Crystal; Space group; System; Functional; Result
rhombohedral ScTaP2; R-3m; -; MACE-MPA-0 (machine-learned potential); lowest Γ-point phonon frequency excluding acoustic modes (imaginary reported as negative) 104.5 cm-1
cubic Ba2ZrSnO6; Fm-3m; external pressure of 2 GPa; PBEsol; "lowest Γ-point phonon frequency excluding acoustic modes (imaginary reported as negative) 54.66 cm-1; isotropic average of the lattice thermal conductivity tensor at room temperature 7.012 W/mK; lattice thermal conductivity (κxx + κyy + κzz)/3 at room temperature with one isotope per element 7.087 W/mK"
cubic MnCo; Pm-3m; under biaxial strain of +1.2% in the (110) plane; MACE-MPA-0 (machine-learned potential); lowest Γ-point phonon frequency excluding acoustic modes (imaginary reported as negative) 202.7 cm-1
tetragonal ZnCN2; I-42d; external pressure of 2 GPa; HSE06; lowest Γ-point phonon frequency excluding acoustic modes (imaginary reported as negative) 55.89 cm-1
trigonal Se; P3121; +3.38% shear strain between [0001] and [1-100]; r2SCAN+D3(BJ); lowest Γ-point phonon frequency excluding acoustic modes (imaginary reported as negative) 106.6 cm-1
trigonal Sc2CH2; P-3m1; fixed Sc2CF2 cell; HSE06+D3(BJ); lowest Γ-point phonon frequency excluding acoustic modes (imaginary reported as negative) 204.5 cm-1
AuInSn; C2/m; -; PET-OMat-S (machine-learned potential); lowest Γ-point phonon frequency excluding acoustic modes (imaginary reported as negative) 28.78 cm-1
tetragonal CdSiN2; I-42d; external pressure of 15 GPa; PBEsol; "lowest Γ-point phonon frequency excluding acoustic modes (imaginary reported as negative) 128.1 cm-1; average electronic part of the relative permittivity 5.642; orientationally averaged refractive index in the long-wavelength limit 2.375; signed birefringence (nε − nω) -0.070"
trigonal InAl2AsBi2; P3m1; -; PET-MAD-S 1.6 (machine-learned potential); lowest Γ-point phonon frequency excluding acoustic modes (imaginary reported as negative) 31.83 cm-1
V2Mn3; I4/mmm; -; PBEsol; lowest Γ-point phonon frequency excluding acoustic modes (imaginary reported as negative) 131.3 cm-1
monoclinic ordered Hg0.5Cd0.5Se; Cm; -; PET-OMat-S+D3(BJ) (machine-learned potential); lowest Γ-point phonon frequency excluding acoustic modes (imaginary reported as negative) 18.10 cm-1
orthorhombic PtPd2; Cmcm; -; HSE06; lowest Γ-point phonon frequency excluding acoustic modes (imaginary reported as negative) 108.1 cm-1
tetragonal GaAl4N2P3; I-4m2; -; PBEsol; lowest Γ-point phonon frequency excluding acoustic modes (imaginary reported as negative) 87.37 cm-1
monoclinic SrPb5Te6; C2/m; external pressure of 4.5 GPa; r2SCAN; lowest Γ-point phonon frequency excluding acoustic modes (imaginary reported as negative) 36.81 cm-1
tetragonal Ba2IrO4; I4/mmm; -; PET-MAD-S 1.6 (machine-learned potential); lowest Γ-point phonon frequency excluding acoustic modes (imaginary reported as negative) 98.80 cm-1
orthorhombic TaPd5; Cmmm; under biaxial strain of +2.4% in the (010) plane; MACE-MPA-0 (machine-learned potential); lowest Γ-point phonon frequency excluding acoustic modes (imaginary reported as negative) 73.32 cm-1